Calculated properties

When Na3YNp2S6 (C2/m) is calculated with r2SCAN shifted to the HSE06 gap, the long-wavelength index of refraction is 2.42, the optical permittivity ε_opt is 5.87, the refractive index n (λ = 589 nm) is 2.78, the optical birefringence (λ → ∞) is 0.396, the 589 nm birefringence is 0.731 and the direct optical absorption onset E_onset at 1 μm⁻¹ is 1.77 eV.
We ran r2SCAN+rVV10 and r2SCAN on LiAlTe2 (I-42d) and found that its electron Fröhlich parameter α_e is 0.544, its electron polaron binding energy is 22 meV, its polaronic electron mass is 0.42 m₀, its valence-band Fröhlich constant is 0.644, its hole polaron stabilization energy is 26 meV and its effective mass of the hole polaron is 0.57 m₀.